Simulation summary

According to DFT (PBEsol), Zr<sub>2</sub>NbMn<sub>2</sub> (Immm) has a density of 7.639 g/cm³, a mean distance to the nearest neighbour of 2.476 Å, a lattice constant a of 3.736 Å, a lattice constant b of 5.215 Å, a lattice constant c of 8.596 Å and a mean distance from the Mn site to its 3 nearest neighbours of 2.335 Å.
At the r²SCAN+rVV10 level, non-crystalline Si-Ca-O-N (cation ratio Si:Ca = 86:14, N/(N+O) = 0.59) (remark: a learned potential made the glass) shows a density of 2.81 g/cm³.
According to r2SCAN meta-GGA, CsRbH<sub>2</sub>Br<sub>4</sub> (I422) has a density of 3.391 g/cm³, a mean distance to the nearest neighbour of 2.194 Å, a lattice constant a of 7.657 Å, a lattice constant c of 9.020 Å and a mean distance from the Br site to its first shell of neighbours of 1.704 Å.
According to r²SCAN+rVV10, non-crystalline Sb–Te (59 at.% Sb and 41 at.% Te) (remark: a learned potential made the glass) has a density of 5.99 g/cm³.
At the r²SCAN+rVV10 level, SrCaLaBiO<sub>6</sub> (Pc) shows a density of 6.44 g/cm³, an energy above competing phases of -26 meV/atom and a cohesive energy of 5.51 eV/atom.
According to r²SCAN+rVV10, thallous tungstate (Tl<sub>2</sub>WO<sub>4</sub>) (P-3m1) has a density of 8.08 g/cm³, an energy above competing phases of 12 meV/atom and a cohesive energy of 5.22 eV/atom. When Tl2WO4 (hexagonal) is measured, the density is 7.854 g/cm³.
At the r2SCAN meta-GGA level, NaBa<sub>2</sub>La<sub>2</sub>Zn<sub>12</sub> (I4/mmm) shows a density of 5.54 g/cm³, an energy above competing phases of 7 meV/atom, a cohesive energy of 2.10 eV/atom and a states at Fermi level of 0.59 per eV per atom.
According to r2SCAN meta-GGA, a-Fe–Cr–B (70 at.% Fe, 15 at.% Cr and 15 at.% B) (remark: a learned potential made the glass) has a density of 7.26 g/cm³.
According to r²SCAN+rVV10, HfCo<sub>3</sub>B<sub>2</sub> (P6/mmm) has a density of 10.47 g/cm³, an energy above competing phases of 44 meV/atom, a cohesive energy of 6.21 eV/atom and a states at Fermi level of 0.32 per eV per atom.
At the r²SCAN+rVV10 level, AISe (AgInSe<sub>2</sub>) (R3m) shows a density of 6.42 g/cm³, an energy above competing phases of 63 meV/atom and a cohesive energy of 3.24 eV/atom. As measured, AgInSe2 (I-42d) has a cohesive energy of 3.122 eV per atom (mass spectrometry). As measured, AgInSe2 (chalcopyrite, I-42d) has a density of 5.81 g/cm³ (X-ray).
According to r²SCAN+rVV10, Ru<sub>3</sub>Se<sub>5</sub>F<sub>2</sub> (P2<sub>1</sub>) has a density of 7.36 g/cm³, an energy above competing phases of 41 meV/atom and a cohesive energy of 4.39 eV/atom.
According to r2SCAN meta-GGA, LaAlN<sub>2</sub> (P3<sub>1</sub>21) has a density of 5.50 g/cm³, an energy above competing phases of 0 meV/atom and a cohesive energy of 5.87 eV/atom.